DFT results

Task: estimate the HSE06 with spin–orbit coupling result for holes in C3H9Li2NO7S (space group P-1) (remark: The holes are so heavy that they may hop rather than move in bands, which the calculation assumes).
Answer: thermopower S with 1e+18 carriers/cm³ at 900 K 875 μV/K, thermopower S with 1e+19 carriers/cm³ at 900 K 677 μV/K, thermopower S with 1e+20 carriers/cm³ at 900 K 479 μV/K and thermopower S with 1e+21 carriers/cm³ at 900 K 281 μV/K